{"formula": "Hf4C2Sb", "sg": "Cmcm", "xc": "r2SCAN", "plasma frequency [eV]": 2.97, "rms Fermi velocity [×10⁵ m/s]": 4.64, "resistivity times mean free path [×10⁻¹⁶ Ω m²]": 27.1, "lowest plasma frequency [eV]": 2.27, "highest plasma frequency [eV]": 3.70, "resistivity times mean free path along best axis [×10⁻¹⁶ Ω m²]": 17.5}
{"formula": "platinum zinc antimonide Pt6ZnSb", "sg": "P4/mmm", "xc": "r2SCAN", "shear modulus [GPa]": 66.2, "Young's modulus [GPa]": 181, "Poisson ratio": 0.37, "density [g/cm³]": 18, "hydrostatic bulk modulus [GPa]": 223, "universal anisotropy index": 0.09}
{"formula": "hexagonal ZrO", "sg": "P-62m", "xc": "r²SCAN + SOC", "remark": "The undoped crystal's own electrons and holes change the coefficient by 10 μV/K or more up to 10²⁰ per cm³ at 300 K, up to 10²¹ at 600 K and up to 10²¹ at 900 K, and the second set's often at heavier doping and lower temperature too. Those values hang on the overlap, and on giving electrons and holes the same relaxation time. r2SCAN can close a real gap. HSE06 gives these bands no gap", "undoped Seebeck coefficient (a, 300 K) [μV/K]": -14, "undoped Seebeck coefficient (a, 600 K) [μV/K]": -28, "undoped Seebeck coefficient (a, 900 K) [μV/K]": -38, "undoped Seebeck coefficient (c, 300 K) [μV/K]": 84, "undoped Seebeck coefficient (c, 600 K) [μV/K]": 109, "undoped Seebeck coefficient (c, 900 K) [μV/K]": 109}
{"formula": "lanthanum nickel phosphide La2Ni7P4", "sg": "Pmn21", "xc": "r2SCAN", "volume [Å³ per atom]": 14}
{"formula": "Cs2AsOF5", "sg": "I4mm", "xc": "r2SCAN", "vibrational free energy (50 K) [meV/atom]": 49, "vibrational free energy (100 K) [meV/atom]": 44, "vibrational free energy (200 K) [meV/atom]": 25, "vibrational free energy (298 K) [meV/atom]": -3, "vibrational free energy (600 K) [meV/atom]": -127, "vibrational free energy (1000 K) [meV/atom]": -349}
{"formula": "Hg3SiTe2F6", "sg": "C2/m", "xc": "r²SCAN+rVV10", "formation energy [eV per atom]": -2.0}
{"formula": "calcium palladium silver germanide CaPdAgGe2", "sg": "I-4m2", "xc": "r2SCAN", "mean Bader charge (Ca) [e]": 1.44, "mean Bader charge (Pd) [e]": -0.58, "mean Bader charge (Ag) [e]": -0.28, "mean Bader charge (Ge) [e]": -0.29}
{"formula": "NaBrF4", "sg": "I-4", "xc": "r2SCAN", "calculated band gap [eV]": 3.8}
{"formula": "Ga2Ag2SSe3", "sg": "C2", "case": "biaxially strained by +0.8% in the (001) plane", "xc": "HSE06", "longest distance from Ga to its first shell of neighbours [Å]": 2.427, "strain normal to the (001) plane [%]": -0.877}
{"formula": "In3Ni3Rh3ScY2", "sg": "Imm2", "case": "(010)-plane biaxial strain: +1%, cell clamped out of plane", "xc": "PET-OMAD-S (machine-learned potential)", "lowest optical phonon at the zone centre (negative if imaginary) [cm⁻¹]": 56.11}
{"formula": "MgCa2NP", "sg": "P4/mmm", "xc": "LDA", "volume [Å³ per atom]": 18}
{"formula": "MgCoSnF6", "sg": "P312", "case": "119Sn Mössbauer spectrum", "xc": "r2SCAN", "isomer shift against CaSnO3 or SnO2 (Sn) [mm/s]": 4.62, "quadrupole splitting (Sn) [mm/s]": 0.17, "field gradient Vzz (Sn) [×10²¹ V/m²]": -2.10, "field gradient's asymmetry (Sn)": 0.00}
{"formula": "C10H10CrO5S", "sg": "P-1", "xc": "r²SCAN+rVV10", "energy above hull [meV/atom]": 342, "cohesive energy [eV/atom]": 4.85, "density [g/cm³]": 1.62}
{"formula": "Rb4GeO4", "sg": "P21/c", "xc": "r2SCAN", "field gradient Vzz (Ge) [×10²¹ V/m²]": 1.53, "field gradient's asymmetry (Ge)": 0.60, "quadrupole coupling size (Ge) [MHz]": 7.27, "highest NQR line (Ge) [MHz]": 1.18}
{"formula": "Cs2VBr5Cl", "sg": "Fmm2", "xc": "r²SCAN+U+rVV10 shifted to the HSE06 gap", "calculated onset above band gap [eV]": 0.25, "onset of direct absorption at 10 per μm [eV]": 2.15, "direct absorption at 589 nm [per μm]": 5.5, "efficiency of an ideal solar cell 0.5 μm thick by direct absorption [%]": 21.6}
{"formula": "Cs2H2P2O7", "sg": "C2/c", "xc": "r²SCAN + SOC", "valence spin splitting [meV]": 0.00, "valence spin splitting coefficient α [eV Å]": 0.00, "conduction spin splitting [meV]": 0.00, "conduction spin splitting coefficient α [eV Å]": 0.00}